Calculated properties

[DFT (r2SCAN)] MnFe14Co (Cmmm): magnetic moment per formula unit = 42.63 μB
[DFT (r2SCAN)] Co6H (P-31m): magnetic moment per formula unit = 10.42 μB
[r2SCAN+rVV10] PdCl2 (Immm): magnetic moment per formula unit = 0.00 μB
[DFT (PBE)] FePtNi3 (I4mm) (remark: another spin order may be lower): magnetic moment per formula unit = 4.86 μB
[DFT (r2SCAN)] HfTi5N4 (C2/m): magnetic moment per formula unit = 0.00 μB
[DFT (r2SCAN)] Ca2TaSi6N11 (P4bm): magnetic moment per formula unit = 0.00 μB
[MS2] YNiMnZn (R3m) (remark: another spin order may be lower): magnetic moment per formula unit = 3.70 μB
[DFT (r2SCAN)] Hf9Ni11 (I4/m): magnetic moment per formula unit = 0.00 μB